{"formula": "infinite-layer SrCuO2", "sg": "P4/mmm", "xc": "r²SCAN", "unit cell volume (Z = 1) [Å³]": 52.62}
{"formula": "Cs2Cu3SnF12", "sg": "P21/c", "xc": "r2SCAN+U", "unit cell volume [Å³]": 588.6, "number of formula units Z": 2, "volume per atom [Å³]": 16.35}
{"formula": "Ag2HgGeSe2Te2", "sg": "C2", "xc": "PET-OMAD-S (machine-learned potential)", "unit-cell volume (16 atoms) [Å³]": 456.3}
{"formula": "MgHg2Zn2S5", "sg": "Imm2", "xc": "PBE", "volume of the conventional unit cell [Å³]": 464.7, "number of formula units Z": 2}
{"formula": "La2Sc3GaN6", "sg": "Pm", "xc": "HSE06", "cell volume V (12 atoms) [Å³]": 159.4}
{"formula": "Hf2ZrTi2O10", "sg": "R3m", "xc": "r²SCAN", "volume of the unit cell (hexagonal axes) [Å³]": 457.2, "number of atoms in the cell": 45}
{"formula": "cubic LaAlO3", "sg": "Pm-3m", "xc": "PBE", "unit cell volume [Å³]": 55.41, "number of formula units Z": 1, "volume per atom [Å³]": 11.08}
{"formula": "Ag", "sg": "Cmcm", "xc": "PBEsol", "cell volume (8 atoms) [Å³]": 133.3}
{"formula": "WVS2Te2", "sg": "P3m1", "xc": "PBE+D3(BJ)", "conventional cell volume [Å³]": 120.7, "number of formula units Z": 1}
{"formula": "Sc3RuC4", "sg": "Immm", "xc": "SevenNet-0 (machine-learned potential)", "conventional cell volume [Å³]": 186.4, "number of atoms in the cell": 16}
{"formula": "Mg3In2Si3", "sg": "Immm", "xc": "PBEsol", "unit cell volume (16 atoms) [Å³]": 311.0}
{"formula": "LuAgO2", "sg": "P63/mmc", "xc": "r²SCAN", "volume of the unit cell [Å³]": 125.7, "number of formula units Z": 2}
{"formula": "CuNi3Al4", "sg": "Im-3m", "xc": "EAM (force field)", "unit cell volume [Å³]": 214.8, "number of atoms in the cell": 16}
{"formula": "SnSrTiZrO6", "sg": "F-43m", "xc": "SevenNet-l3i5 (machine-learned potential)", "unit cell volume [Å³]": 538.2, "number of formula units Z": 4}
{"formula": "Y3Co2Zn", "sg": "P4/mmm", "xc": "PBEsol", "unit cell volume [Å³]": 115.2, "number of formula units Z": 1}
{"formula": "CsKFCl", "sg": "P4/mmm", "xc": "PET-MAD-S 1.6 (machine-learned potential)", "unit-cell volume [Å³]": 131.4, "number of atoms in the cell": 4}
{"formula": "In3AlP4", "sg": "I-42m", "xc": "LDA", "cell volume (16 atoms) [Å³]": 373.8}
{"formula": "TiMnFe2Ni4Sb4", "sg": "P-42m", "xc": "r²SCAN", "cell volume V (Z = 1) [Å³]": 202.7, "volume per atom [Å³]": 16.89}
{"formula": "Rh3Si", "sg": "P4/mmm", "xc": "MACE-MPA-0 (machine-learned potential)", "conventional cell volume [Å³]": 53.93, "number of formula units Z": 1}
{"formula": "sphene (CaTiSiO5)", "sg": "C2/c", "xc": "SCAN", "unit cell volume [Å³]": 365.4, "number of atoms in the cell": 32}
{"formula": "BaMg4Si3", "sg": "P4/mmm", "xc": "r²SCAN", "unit cell volume [Å³]": 182.6, "number of atoms in the cell": 8}
{"formula": "Ti2Fe2Rh2AlGa", "sg": "P-4m2", "xc": "MACE-MPA-0 (machine-learned potential)", "unit cell volume [Å³]": 106.6, "number of formula units Z": 1}
{"formula": "NiAuSn4", "sg": "P4/mmm", "xc": "HISS", "volume of the conventional unit cell (6 atoms) [Å³]": 133.7}
{"formula": "CsK2Cl3", "sg": "P-3m1", "xc": "PET-MAD-S 1.6+D3(BJ) (machine-learned potential)", "volume of the unit cell (6 atoms) [Å³]": 202.4, "volume per atom [Å³]": 33.74}
{"formula": "Mo3S5Te", "sg": "P3m1", "xc": "r2SCAN+rVV10", "volume of the unit cell [Å³]": 171.8, "number of atoms in the cell": 9}
{"formula": "Ca10(O2)(PO4)6", "sg": "P-3", "xc": "r²SCAN", "unit-cell volume (Z = 1) [Å³]": 517.9, "volume per atom [Å³]": 12.33}
{"formula": "HfZrCoSi2", "sg": "I-4m2", "xc": "SevenNet-l3i5 (machine-learned potential)", "cell volume V [Å³]": 166.1, "number of formula units Z": 2}
{"formula": "ZrTi3C4", "sg": "Cmmm", "xc": "r²SCAN", "cell volume V (16 atoms) [Å³]": 174.5}
{"formula": "CuVF8", "sg": "P2/c", "xc": "r2SCAN+U", "cell volume V [Å³]": 251.2, "number of atoms in the cell": 20}
{"formula": "Ag2BaSiTe4", "sg": "I-42m", "xc": "HSE06", "volume of the conventional unit cell [Å³]": 519.0, "number of atoms in the cell": 16}
{"formula": "In4Sn", "sg": "C2/m", "xc": "PBEsol", "unit cell volume [Å³]": 257.9, "number of atoms in the cell": 10}
{"formula": "SrCuUS4", "sg": "P21/m", "xc": "r²SCAN", "volume of the unit cell [Å³]": 302.0, "number of formula units Z": 2}